compound & space group & theory & remark & top zone-centre optical mode [cm-1] \\
\hline
Hf$_{3}$TiO$_{8}$ & P-1, #2 & r²SCAN & without LO-TO splitting & 784 \\
Mn$_{2}$CSb & P6$_{3}$/mmc, #194 & GGA-PBEsol & without LO-TO splitting & 589 \\